{"formula": "SnHgSe2", "sg": "I-42d", "xc": "DFT (LDA)", "unit cell volume [Å³]": 518.9, "number of atoms in the cell": 16}
{"formula": "Al3 As3 Ga3 P1 Sb2", "sg": "Cm, #8", "xc": "PET-MAD-S 1.6+D3(BJ) (machine-learned potential)", "unit cell volume (24 atoms) [Å³]": 574.4}
{"formula": "fergusonite neodymium niobate", "xc": "DFT-r2SCAN", "unit cell volume [Å³]": 321.8, "number of formula units Z": 4, "volume per atom [Å³]": 13.41}
{"formula": "lithium disulfide", "sg": "P-1, #2", "xc": "PET-OMat-S (machine-learned potential)", "unit cell volume (4 atoms) [Å³]": 72.06}
{"formula": "Al4 Cd1 P4 S1", "sg": "R3m, #160", "xc": "DFT-r2SCAN", "unit cell volume (hexagonal axes) [Å³]": 637.5, "number of formula units Z": 3}
{"formula": "Cs2PbBr4 (cesium lead bromide)", "sg": "C2/m, #12", "xc": "r2SCAN+rVV10", "unit cell volume [Å³]": 542.9, "number of atoms in the cell": 14}
{"formula": "Rb", "sg": "Im-3m", "xc": "WC", "unit cell volume (2 atoms) [Å³]": 176.3}
{"formula": "L10 iron palladium", "xc": "DFT-PBEsol", "unit cell volume [Å³]": 26.35, "number of formula units Z": 1}
{"formula": "In1 Se1 Te2 Y4", "sg": "P2/m, #10", "xc": "r2SCAN+rVV10", "unit cell volume (8 atoms) [Å³]": 223.9}
{"formula": "La-Pt-Pd-Ga compound LaPtPd2Ga2", "sg": "Cmmm, #65", "xc": "PET-OMat-S (machine-learned potential)", "unit cell volume [Å³]": 224.6, "number of formula units Z": 2}
{"formula": "NaIrPtP2 (sodium iridium platinum phosphide)", "sg": "P3121, #152", "xc": "DFT-PBE", "unit cell volume (Z = 3) [Å³]": 278.4}
{"formula": "Co-Ni-Ag-In compound Co3Ni2AgIn2", "sg": "R3m, #160", "xc": "DFT-HSE06", "unit cell volume (hexagonal axes, 24 atoms) [Å³]": 360.9}
{"formula": "SrGaH5", "sg": "Pnma", "xc": "r2SCAN+rVV10", "unit cell volume [Å³]": 344.7, "number of formula units Z": 4}
{"formula": "S3 Se1 Sn2 Zn2", "sg": "P3m1, #156", "xc": "DFT-PBEsol", "unit cell volume [Å³]": 207.1, "number of formula units Z": 1}
{"formula": "BaPbO2 (barium lead oxide)", "sg": "Pmc21, #26", "xc": "r2SCAN+D3(BJ)", "unit cell volume (8 atoms) [Å³]": 157.3}
{"formula": "Cu2 Hg1 S3 Si1 Te1", "sg": "Cm, #8", "xc": "DFT-HSE06", "unit cell volume [Å³]": 345.0, "number of formula units Z": 2, "volume per atom [Å³]": 21.56}
{"formula": "Cu2 O4 Si1 Zn1", "sg": "I-4, #82", "xc": "HSEsol", "unit cell volume [Å³]": 174.7, "number of atoms in the cell": 16}
{"formula": "stannous sulfate", "sg": "P-1, #2", "xc": "r2SCAN+rVV10", "unit cell volume [Å³]": 168.2, "number of formula units Z": 2}
{"formula": "SrLa2ZrO6 (strontium lanthanum zirconium oxide)", "sg": "R3, #146", "xc": "DFT-PBEsol", "unit cell volume (hexagonal axes, 30 atoms) [Å³]": 471.8, "volume per atom [Å³]": 15.73}
{"formula": "La3MnGaSe7", "sg": "P63", "xc": "r2SCAN+rVV10", "unit cell volume (Z = 2) [Å³]": 614.2}
{"formula": "SiC", "sg": "P42/mnm", "xc": "MS-PBEl", "unit cell volume (Z = 4) [Å³]": 87.30, "volume per atom [Å³]": 10.91}
{"formula": "Rb4ZnSb2", "sg": "R-3m", "xc": "r2SCAN+rVV10", "unit cell volume (hexagonal axes) [Å³]": 974.0, "number of atoms in the cell": 21}
{"formula": "Ru-Co-Ni compound RuCo6Ni", "sg": "Pm, #6", "xc": "DFT-PBEsol", "unit cell volume [Å³]": 86.54, "number of atoms in the cell": 8, "volume per atom [Å³]": 10.82}
{"formula": "silver niobate", "sg": "R-3c, #167", "xc": "DFT-PBEsol", "unit cell volume (hexagonal axes, 30 atoms) [Å³]": 357.2}